Task: estimate the r2SCAN result for CaMg2Au2Al2 (R-3m).
Answer: unit cell volume (hexagonal axes, Z = 3) 434.1 Å³

Q: What does r2SCAN give for Sr$_6$NiPt (P$\bar{3}$1c, trigonal)?
A: The volume of the unit cell is 670.7 Å³ and the number of atoms in the cell is 16.

Q: What does PBEsol give for MgYPd (P$\bar{6}$2m, hexagonal)?
A: The unit cell volume (Z = 3) is 189.4 Å³ and the volume per atom is 21.05 Å³.

Task: estimate the r2SCAN result for Ru3Co2Rh3 (Pmm2).
Answer: unit cell volume 104.8 Å³, number of atoms in the cell 8 and volume per atom 13.10 Å³

Q: What does PBEsol give for Ba3Sc2O7 (I4/mmm)?
A: The unit-cell volume (Z = 2) is 368.4 Å³.

Q: What does vdW-DF-C09 give for NiCu$_2$Al$_3$ (Fmm2, orthorhombic)?
A: The volume of the unit cell is 323.0 Å³ and the number of atoms in the cell is 24.

Q: What does r2SCAN give for Ag$_2$SiO$_5$ (P2, monoclinic)?
A: The unit cell volume is 1191 Å³, the number of formula units Z is 10 and the volume per atom is 14.89 Å³.

Q: What does r2SCAN+rVV10 give for CoSc(BO3)2 (R32)?
A: The conventional cell volume (hexagonal axes) is 529.2 Å³, the number of atoms in the cell is 60 and the volume per atom is 8.820 Å³.

Task: estimate the HSE06 result for HfPdMnGa (F$\bar{4}$3m, cubic).
Answer: volume of the conventional unit cell 241.1 Å³ and number of atoms in the cell 16

Task: estimate the PBEsol result for Ti5W3C2N2 (C2).
Answer: conventional cell volume (Z = 2) 297.4 Å³ and volume per atom 12.39 Å³

Task: estimate the r2SCAN+rVV10 result for C$_{14}$H$_{14}$ClN$_3$O$_2$ (P2$_1$, monoclinic).
Answer: cell volume 650.8 Å³, number of formula units Z 2 and volume per atom 9.570 Å³

Task: estimate the PBE0 result for AgPd(IO$_3$)$_3$ (P$\bar{1}$, triclinic).
Answer: unit-cell volume (28 atoms) 467.6 Å³

Task: estimate the MACE-MPA-0 (machine-learned potential) result for ZrCoGe$_2$ (P4/nmm, tetragonal).
Answer: cell volume V 129.7 Å³ and number of formula units Z 2

Q: What does r2SCAN give for Cs$_2$AuAs (Cmcm, orthorhombic)?
A: The conventional cell volume (Z = 4) is 591.8 Å³.

Task: estimate the r2SCAN result for NiGeP (P21/c).
Answer: cell volume V 172.9 Å³ and number of atoms in the cell 12

Q: What does rev-vdW-DF2 give for SnPbSeTe (Pmn21)?
A: The cell volume V is 247.6 Å³, the number of atoms in the cell is 8 and the volume per atom is 30.95 Å³.

Task: estimate the LDA result for Nb8Hf (I4/mmm).
Answer: volume of the conventional unit cell (Z = 2) 315.5 Å³ and volume per atom 17.53 Å³

Q: What does r2SCAN give for SrLu$_2$O$_4$ (Pnma, orthorhombic)?
A: The cell volume (Z = 4) is 389.5 Å³.

Task: estimate the r2SCAN result for BaSi$_2$ (C2/m, monoclinic).
Answer: unit cell volume (12 atoms) 311.6 Å³

Q: What does r2SCAN give for Li3OCl (Pm-3m)?
A: The cell volume V is 57.05 Å³ and the number of atoms in the cell is 5.

Q: What does PBEsol+D3 give for LiKSO$_4$ (I$\bar{4}$, tetragonal)?
A: The volume of the conventional unit cell (Z = 2) is 218.0 Å³.

Q: What does r2SCAN give for NaScTe2 (R-3m)?
A: The unit cell volume (hexagonal axes, Z = 3) is 347.2 Å³.

Q: What does vdW-DF-cx give for BaRuN3 (Pmc21)?
A: The unit cell volume (10 atoms) is 174.6 Å³.

Q: What does r2SCAN+U give for orthorhombic NiPO₄ (Pnma)?
A: The unit-cell volume is 252.0 Å³, the number of atoms in the cell is 24 and the volume per atom is 10.50 Å³.